Within AM05, rhombohedral MgSSeZn (R3m) (+1% (10-10) biaxial strain) is found to have a calculated electronic band gap of 2.00 eV.